## a-Nb<sub>7</sub>Ge<sub>3</sub>
r²SCAN results
remark: a learned potential made the glass; this method failed its lab check
κ<sub>total</sub> at room temperature: 4.92 W/m·K
300 K electronic heat conductivity λ<sub>e</sub>: 4.23 W/m·K
κ<sub>ph</sub> at room temperature: 0.69 W/m·K

## amorphous W78Ti22
r²SCAN results
remark: a learned potential made the glass; some cells are partly ordered; this method failed its lab check
κ<sub>total</sub> at room temperature: 5.52 W/m·K
300 K electronic heat conductivity λ<sub>e</sub>: 5.01 W/m·K
κ<sub>ph</sub> at room temperature: 0.51 W/m·K

## amorphous tungsten-molybdenum (64 at.% W and 36 at.% Mo)
r²SCAN results
remark: a learned potential made the glass; some cells are partly ordered; this method failed its lab check
κ<sub>total</sub> at room temperature: 6.71 W/m·K
300 K electronic heat conductivity λ<sub>e</sub>: 6.09 W/m·K
κ<sub>ph</sub> at room temperature: 0.61 W/m·K